Simulation summary

- orthorhombic Mn₃Ir₄ intermetallic (Immm): DFT-r2SCAN largest atomic moment 3.47 μB, magnetisation 0.00 T, size of the spin polarisation at Fermi level 0.0 %, lead of parallel spins over the best other order -284 meV per magnetic atom
- cubic VMnRu₂ intermetallic (Fm3̄m): DFT-r2SCAN largest atomic moment 3.56 μB, magnetisation 0.88 T, size of the spin polarisation at Fermi level 84 %, lead of parallel spins over the best other order 20 meV per magnetic atom